r²SCAN predicts that Zn2MoO4(SeO3) [P21] has an isochoric heat capacity (50 K) of 50 J/(mol K), an isochoric heat capacity (100 K) of 107 J/(mol K), an isochoric heat capacity (200 K) of 173 J/(mol K), an isochoric heat capacity (298 K) of 208 J/(mol K), an isochoric heat capacity (600 K) of 252 J/(mol K) and an isochoric heat capacity (1000 K) of 265 J/(mol K).